First-principles data

Crystal & Symmetry & Method & Remark & Result \\
\hline
SrBC2 & P21/c & r2SCAN+rVV10 & - & volume of the unit cell (Z = 4) 217.6 Å³; volume per atom 13.60 Å³ \\
GaInMgLu & Pmmm & DFT-PBEsol & - & volume of the unit cell (4 atoms) 82.44 Å³ \\
K2Ca2SbBi & P4mm & BLYP & - & volume of the unit cell (Z = 1) 252.6 Å³ \\
TiScN & P-6m2 & HSE12s & - & volume of the unit cell (6 atoms) 82.27 Å³ \\
SnVSe2S2 & P3m1 & rev-vdW-DF2 & - & volume of the unit cell 130.7 Å³; number of formula units Z 1 \\
Lu3O & P6_3/mcm & DFT-r2SCAN & - & volume of the unit cell (Z = 2) 171.8 Å³ \\
Na2Cs2OAt2 & I4/mmm & DFT-r2SCAN & - & volume of the unit cell (Z = 2) 521.7 Å³ \\
elpasolite LaLiCs2Cl6 & - & DFT-PBEsol & - & volume of the unit cell (40 atoms) 1187 Å³ \\
Hg2CdMgS4 & P3m1 & PET-OMAD-S+D3(BJ) (machine-learned potential) & - & volume of the unit cell (8 atoms) 189.9 Å³ \\
Nb4BaO11 & P6_322 & DFT-HSE06 & - & volume of the unit cell 427.2 Å³; number of atoms in the cell 32 \\
PbGe3Si4C4Sn4 & C2 & DFT-PBEsol & doubtful: it relaxed to a cell whose proportions differ from the given one's by over 8% & volume of the unit cell (32 atoms) 591.7 Å³ \\
c-Zr3N4 & I-43d & DFT-r2SCAN & - & volume of the unit cell 311.1 Å³; number of formula units Z 4 \\